DFT results

| Formula | Symmetry | System | Theory | Remark | Result |
|---|---|---|---|---|---|
| In1 Si2 Te3 Y6 | C2/m, no. 12 | - | r²SCAN+rVV10 | - | calculated band-gap energy (incl. SOC) 0.00 eV |
| PdAu2O4 | P4/ncc | - | hybrid DFT (HSE06) | - | calculated band-gap energy (incl. SOC) 0.00 eV |
| Ga0.208Al1.792O3 | R-3c | random alloy | hybrid DFT (HSE06) | - | calculated band-gap energy (incl. SOC) 7.46 eV; calculated minimum direct band gap 7.47 eV; calculated band-gap bowing 3.88 eV |
| Co1 In2 Sn1 | Cmcm, no. 63 | - | DFT (r2SCAN) | - | calculated band-gap energy (incl. SOC) 0.00 eV |
| Ge6 Ho4 Ir7 | Im3̄m, no. 229 | - | DFT (r2SCAN) | 4f levels left out | calculated band-gap energy (incl. SOC) 0.00 eV |
| Ca2 P2 Se6 | P2₁/c, no. 14 | temperature: 600, carriers: electrons, doping: 19 | r²SCAN's bands with HSE06's correction to the gap (with spin-orbit coupling) | - | calculated band-gap energy (incl. SOC) 3.16 eV |
| Mo5 Nb5 W2 | C2/m, no. 12 | - | DFT (r2SCAN) | - | calculated band-gap energy (incl. SOC) 0.00 eV |